Calculated properties

monoclinic SrMgF$_{4}$ (space group P2$_{1}$), at the r2SCAN geometry | HLE17 | calculated least direct gap: 8.92 eV
hexagonal BaPtBi (space group P$\bar{6}$m2) | r²SCAN+rVV10 | calculated band gap with spin-orbit coupling: 0.00 eV
tetragonal WZrTa$_{2}$Ge$_{2}$ (space group I4mm) | DFT-PBEsol | lowest optical phonon at the zone centre (negative if imaginary): 76.45 cm⁻¹
amorphous La56Hf44 oxynitride with 13% N | r²SCAN+rVV10 (remark: a learned potential made the glass) | density: 7.54 g/cm³
triclinic C$_{18}$H$_{16}$CdN$_{14}$O$_{2}$ (space group P$\bar{1}$) | r²SCAN+rVV10 shifted to the HSE06 gap | onset of direct absorption at 1 per μm: 4.04 eV | calculated onset above band gap: 0.06 eV | onset of direct absorption at 10 per μm: 4.17 eV | direct absorption at 589 nm: 0.00 per μm | efficiency of an ideal solar cell 0.5 μm thick by direct absorption: 0.0 %
orthorhombic BaCaCuGe$_{2}$Si (space group Fmmm) | DFT-r2SCAN | volume: 23.8 Å³ per atom
rhombohedral KTmS$_{2}$ (space group R$\bar{3}$m) | DFT-r2SCAN | mean Bader charge (K): 0.81 e | mean Bader charge (Tm): 1.99 e | mean Bader charge (S): -1.40 e
Fm-3m LaH2(110) on Ia-3 Sc2O3(110) | r²SCAN+rVV10 | shortest distance across: 2.09 Å | interface dipole: -0.09 eV
CrB$_{4}$(100) [Pnnm] on top of OsAl$_{2}$(001) [I4/mmm] | r²SCAN+rVV10 | shortest distance across: 2.26 Å | interface dipole: 0.44 eV
monoclinic Ag$_{2}$CdSiSe$_{3}$S (space group Cm), missing Cd atom, at the defect's most favorable μ limit | r²SCAN+rVV10 with HSE06 band edges (remark: further charges may be stable) | formation energy with Fermi level in mid gap: 0.56 eV
CuMg2InS4 (space group I-42m), In vacancy | r²SCAN with HSE06 band edges (remark: further charges may be stable) | transition level above valence band (+2/+1): 0.36 eV | transition level below conduction band (+2/+1): 2.05 eV
tetragonal NiAgCu$_{2}$ (space group P4mm) | DFT-PBEsol | lattice constant a: 2.696 Å | lattice constant c: 6.828 Å | density: 9.829 g/cm³ | mean distance to the nearest neighbour: 2.495 Å
cubic HfAgCu$_{4}$ (space group F$\bar{4}$3m) | r²SCAN+SOC | density of states within about 0.2 eV of the Fermi level: 0.509 states/eV per atom
monoclinic Hf$_{2}$PNS (space group P2$_{1}$/m) | r²SCAN+rVV10 | volume: 17.6 Å³ per atom
Dy2Mo3Si4 (space group P21/c) | DFT-r2SCAN (remark: metallic, and in good metals electrons carry most of the heat) | bulk over shear modulus: 1.57 | longitudinal sound speed: 6.20 km/s | transverse sound speed: 3.64 km/s | mean sound speed: 4.03 km/s | Debye temperature: 470 K | minimum lattice thermal conductivity: 1.1 W/(m K)
tetragonal YIr$_{2}$Ga$_{2}$ (space group P4/nmm) | DFT-r2SCAN | states at Fermi level with spin-orbit coupling: 0.43 per eV per atom
monoclinic Na$_{3}$Tl$_{3}$PdBr$_{8}$ (space group C2/m) | r²SCAN+rVV10 | electrons per atom (filled shells, Tl 6s): 1.9 | band centre from the valence band top (filled shells, Tl 6s): -3.76 eV | electrons per atom (filled shells, Tl 6p): 0.8 | electrons per atom (filled shells, Pd 4d): 8.9 | band centre from the valence band top (filled shells, Pd 4d): -1.84 eV | electrons per atom (filled shells, Br 4p): 5.5
cubic TiTa$_{2}$Ru (space group F$\bar{4}$3m), at 9 gigapascals | AM05 | lowest optical phonon at the zone centre (negative if imaginary): 180.2 cm⁻¹
RuInSn2 (space group Cmcm) | DFT-r2SCAN | unscreened plasma energy of free electrons: 3.26 eV | least unscreened plasma energy over polarisations: 2.35 eV | lowest plasmon: 14.70 eV | sunlight absorbed by an opaque piece: 48 % | daylight through a 10 nm film: 18 % | width of hyperbolic range: 0.00 eV
Pd2NiSn4 (space group R-3m) | DFT-r2SCAN | volume: 20.2 Å³ per atom
cubic ordered Sn$_{0.5}$Si$_{0.5}$F$_{3}$ (space group Fm$\bar{3}$m), p-type conduction | HSE06 + spin-orbit coupling | highest power factor over relaxation time (300 K): 30 ×10¹⁰ W/(m K² s) | highest power factor over relaxation time (600 K): 43 ×10¹⁰ W/(m K² s) | highest power factor over relaxation time (900 K): 49 ×10¹⁰ W/(m K² s)
orthorhombic VIrPd$_{2}$ (space group Ama2) | DFT-r2SCAN | states at the Fermi level: 0.89 per eV per atom
tetragonal Ca$_{4}$GeAs (space group P4/mmm), using the Ca$_{4}$SnAs cell parameters | BEEF-vdW | density of states within about 0.2 eV of the Fermi level: 0.502 states/eV per atom
tetragonal Na$_{2}$LiNbS$_{4}$ (space group P$\bar{4}$2m) | DFT-r2SCAN (remark: without LO-TO splitting) | highest zone-center phonon frequency: 468 cm⁻¹